Calculated properties

Crystal	Symmetry	System	Theory	Remark	Result
AgGa2AsSe2	I-4m2	electrons	r²SCAN with spin–orbit coupling	The undoped crystal's own electrons and holes change the coefficient by 10 μV/K or more up to 10¹⁸ per cm³ at 600 K and up to 10¹⁸ at 900 K, and the second set's often at heavier doping and lower temperature too. Those values hang on the gap, and on giving electrons and holes the same relaxation time. r2SCAN usually makes a gap too narrow. HSE06 gives these bands a gap of 0.84 eV	Seebeck coefficient at 900 K (doping 1e+18 per cm³) -170 μV/K; Seebeck coefficient at 900 K (doping 1e+19 per cm³) -154 μV/K; Seebeck coefficient at 900 K (doping 1e+20 per cm³) -81 μV/K
tetragonal CaCoSn3	I4mm	-	r2SCAN	-	electrons per atom (filled shells, Co 3d) 8.1; band centre from the Fermi level (filled shells, Co 3d) -1.44 eV; electrons per atom (filled shells, Sn 5s) 1.6; band centre from the Fermi level (filled shells, Sn 5s) -7.27 eV; electrons per atom (filled shells, Sn 5p) 2.9; band centre from the Fermi level (filled shells, Sn 5p) -2.96 eV